compound & space group & system & functional & remark & result \\
\hline
CuV$_{4}$Se$_{8}$ & #216 & - & r2SCAN & - & bulk modulus 66 GPa \\
TaRuCo2 & I4/mmm & - & LDA & - & calculated band gap 0.00 eV \\
YGe$_{2}$Si$_{6}$O & #166 & - & r2SCAN & - & density 3.54 g/cm³; energy above competing phases 0 meV/atom; cohesive energy 4.99 eV/atom \\
MnPd4Zn3 & Pmmm & - & r2SCAN+SOC & - & net moment 0.59 μB/atom \\
Eu$_{2}$Re$_{2}$O$_{7}$ & #46 & - & r2SCAN & - & nearest neighbours (Re–O) 1.94 Å; nearest neighbours (Eu–O) 2.26 Å \\
VWC & P3m1 & - & r2SCAN & - & bulk modulus 286 GPa \\
Nb$_{2}$Au & #69 & - & r2SCAN & - & field gradient Vzz (Nb) 3.04 ×10²¹ V/m²; quadrupole coupling size (Nb) 23.5 MHz; highest NQR line (Nb) 3.90 MHz \\
LuInW$_{2}$O$_{8}$ & #164 & - & HSE06 & - & calculated smallest direct gap 5.354 eV \\
MgRuO$_{4}$ & #13 & - & PBEsol & - & density of states within about 0.4 eV of the Fermi level 0.616 states/eV per atom; shear modulus (Hill average) 67.66 GPa; Young's modulus (Hill average) 175.3 GPa; Poisson's ratio (Hill average) 0.295; longitudinal speed of sound in a polycrystal 6.875 km/s; transverse speed of sound in a polycrystal 3.705 km/s \\
Na$_{3}$SiO$_{3}$(OH)·H$_{2}$O & #14 & - & r2SCAN & - & shear modulus 26.9 GPa; Young's modulus 69.1 GPa; Poisson ratio 0.28; density 2.40 g/cm³; hydrostatic bulk modulus 51.9 GPa; universal anisotropy index 0.40 \\
ordered Hg$_{0.5}$Mg$_{0.5}$Se$_{0.75}$Te$_{0.25}$ & #115 & +0.8% (100) biaxial strain & r2SCANh & - & calculated smallest direct gap 1.013 eV \\
CuNi2IrO6 & R3 & at 300 K & r2SCAN+U & metallic, and in good metals electrons carry most of the heat; the lattice part leaves out scattering by electrons, so may be too high & lattice thermal conductivity 9.2 W/(m K); isotopically pure lattice thermal conductivity 9.3 W/(m K); lattice thermal conductivity in 100 nm grains 5.6 W/(m K); lattice thermal diffusivity 2.9 mm²/s; isochoric heat capacity 3.21 MJ/(m³ K); heat capacity weighted anharmonic linewidth percent of frequency 1.6 \\
C$_{15}$H$_{17}$N$_{3}$O$_{4}$ & #2 & - & r2SCAN+rVV10 shifted to the HSE06 gap & - & onset of direct absorption at 1 per μm 3.61 eV; calculated onset above band gap 0.09 eV; onset of direct absorption at 10 per μm 3.87 eV; direct absorption at 589 nm 0.00 per μm; efficiency of an ideal solar cell 0.5 μm thick by direct absorption 0.8 % \\
Mg3Pd4Ga4 & Immm & - & r2SCAN & metallic, and in good metals electrons carry most of the heat & bulk over shear modulus 4.58; longitudinal sound speed 4.23 km/s; transverse sound speed 1.74 km/s; mean sound speed 1.97 km/s; Debye temperature 229 K; minimum lattice thermal conductivity 0.66 W/(m K) \\
Ca$_{3}$La$_{2}$Y$_{2}$ & #65 & - & r2SCAN & - & states at the Fermi level per eV per atom of its element (Ca 3d) 0.76; states at the Fermi level per eV per atom of its element (La 5d) 1.21; states at the Fermi level per eV per atom of its element (La 4f) 0.10; states at the Fermi level per eV per atom of its element (Y 4d) 1.13 \\
KBrCl$_{2}$ & #166 & - & RPA@r2SCAN & doubtful: it includes the strain energy of another functional's geometry & energy of formation -1.19 eV/atom \\
amorphous As$_{38}$Sb$_{23}$Te$_{39}$ & - & - & r2SCAN+rVV10 & a learned potential made the glass; this method failed its lab check; its conductivities tend to be low & Allen-Feldman thermal conductivity at 300 K 0.140 W/(m K); thermal diffusivity at 300 K 0.111 mm²/s \\
Ta$_{5}$Mo$_{4}$Ni & #123 & - & r2SCAN & - & energy of formation -0.18 eV/atom \\
Hf$_{2}$Ni$_{4}$ZnAl & #164 & Fe$_{\mathrm{Al}}$, site fraction 1/4 & PBEsol & - & density of states within about 0.4 eV of the Fermi level 0.619 states/eV per atom; spin polarisation near the Fermi level -5.67 %; net spin moment of the cell 2.308 μB; largest spin moment on one atom 2.485 μB \\
YRh on GaN(0001) & - & - & r2SCAN with HSE06 band edges & this method failed its lab check & electron barrier 1.33 eV; hole barrier 1.82 eV \\
Cs$_{2}$KPaF$_{8}$ & #119 & - & r2SCAN & - & energy above hull 20 meV/atom; cohesive energy 4.93 eV/atom; density 4.59 g/cm³; formation energy with spin-orbit coupling -3.639 eV/atom \\
BaIrSnO6 & P312 & - & r2SCAN & not the ground state & lowest optical phonon at the zone centre (negative if imaginary) 88.70 cm⁻¹ \\
trigonal Si$_{3}$N$_{4}$(10$\bar{1}$0) on CsH(110) & - & - & r2SCAN+rVV10 with HSE06 band edges & - & valence offset (film less substrate) -1.51 eV; conduction offset (film less substrate) 1.41 eV \\
Al$_{7}$As$_{2}$Sb$_{5}$ & #160 & uniaxial ε_[11$\bar{2}$0] = +2%, ε$_{⊥}$ = 0 & PBEsol & - & lowest optical phonon at the zone centre (negative if imaginary) 30.93 cm⁻¹ \\